{"formula": "Li₂InBS₄", "sg": "Aem2", "xc": "r2SCAN0", "remark": "doubtful: it includes the strain energy of another functional's geometry", "energy relative to the I-4 order [meV/atom]": 39.50}
{"formula": "CdHgZn₂S₄", "sg": "Fmm2", "xc": "PET-OMat-S (machine-learned potential)", "energy relative to the I-4 order [meV/atom]": 10.02}